[SCAN+rVV10] CdBi2PbO6 (cadmium bismuth lead oxide) (R3): unit cell volume (hexagonal axes, 30 atoms) = 450.3 Å³
[r2SCAN] Ni6InTe2 (I-4m2): cell volume V (18 atoms) = 286.0 Å³
[r2SCAN] BaSrTiSeS3 (P21) (remark: doubtful: two programs disagree under PBEsol): conventional cell volume = 397.1 Å³, number of atoms in the cell = 14, volume per atom = 28.36 Å³
[SevenNet-0 (machine-learned potential)] K2NiF4-type F4K2Mn: unit cell volume = 242.6 Å³, number of formula units Z = 2, volume per atom = 17.33 Å³
[PET-OMAD-S (machine-learned potential)] alpha-PtTi: unit cell volume (4 atoms) = 60.26 Å³
[HSE06] CoO (cobalt oxide) (Cccm): unit cell volume = 88.48 Å³, number of atoms in the cell = 8
[SevenNet-0 (machine-learned potential)] HfZr2SiO8 (C222): unit cell volume (Z = 2) = 315.2 Å³, volume per atom = 13.13 Å³
[r2SCAN] PtTh2N2 (platinum thorium nitride) (P-3m1): cell volume V = 98.40 Å³, number of formula units Z = 1
[PET-OMat-S (machine-learned potential)] Hf2MnPd (Fm-3m): unit cell volume = 271.4 Å³, number of atoms in the cell = 16
[PBEsol] GaP (R-3m): unit-cell volume (hexagonal axes) = 242.2 Å³, number of atoms in the cell = 12
[r2SCAN] CsAlO2 (cesium aluminum oxide) (Fd-3m): cell volume V = 536.6 Å³, number of formula units Z = 8
[PBEsol] Al2As2GaInP2 (Pmm2): unit cell volume = 181.7 Å³, number of formula units Z = 1
[PET-OMat-S (machine-learned potential)] CsAg3S2 (cesium silver sulfide) (C2/m): conventional cell volume = 602.4 Å³, number of atoms in the cell = 24, volume per atom = 25.10 Å³
[PBEsol] HgSSeZn (P3m1): conventional cell volume = 94.87 Å³, number of atoms in the cell = 4, volume per atom = 23.72 Å³
[PBEsol] Sr2RuFeO6 (strontium ruthenium iron oxide) (Fm-3m) (remark: doubtful): volume of the unit cell (40 atoms) = 463.1 Å³
[MACE-MPA-0+D3(BJ) (machine-learned potential)] Al4As3P (Pmm2): volume of the conventional unit cell = 176.5 Å³, number of formula units Z = 1